Simulation summary

Q: What does the study of a defect in DD-RSH-CAM (in r2SCAN's lattice) give for interstitial F in Zn4Se3S (space group R3m)?
A: The depth of the defect donor level below the conduction band edge (DD-RSH-CAM functional) is 2.55 eV, the EA − E_VBM of the defect (DD-RSH-CAM) is 0.56 eV and the DD-RSH-CAM depth of the defect's deepest level from the nearer band edge is 0.56 eV.

Q: What does the study of a defect in DD-RSH-CAM (with r2SCAN+rVV10's lattice and size correction) give for the Be_i defect in GaIn2BiS6 (space group P21/m)?
A: The depth of the defect donor level below the conduction band edge (DD-RSH-CAM functional) is 0.95 eV and the DD-RSH-CAM depth of the defect's deepest level from the nearer band edge is 0.95 eV.

Task: estimate the the study of a defect in DD-RSH-CAM (with r2SCAN+rVV10's lattice and size correction) result for the Ge_As defect in ScAs2I9 (space group P1).
Answer: depth of the defect donor level below the conduction band edge (DD-RSH-CAM functional) 2.35 eV, EA − E_VBM of the defect (DD-RSH-CAM) 0.97 eV and DD-RSH-CAM depth of the defect's deepest level from the nearer band edge 0.97 eV